First-principles data

Formula; Symmetry; Method; Remark; Absorption onset (α = 1 μm⁻¹) [eV]
dolomite-type SrSn(BO3)2; R-3; r2SCAN with independent particles and HSE06's gap, where absorption reaches 1 per μm; by direct transitions alone, 0.55 eV above the indirect gap; 6.35
YAlGeO₅; Pbam; r2SCAN with independent particles and HSE06's gap, where absorption reaches 1 per μm; -; 5.99